{"formula": "WRu3In2", "sg": "P4/mmm", "xc": "r²SCAN", "calculated band gap [eV]": 0.0}
{"formula": "CuP2MoSe6", "sg": "#5", "xc": "PBEsol+SOC", "net magnetic moment μ [Bohr magnetons per atom]": 0.3}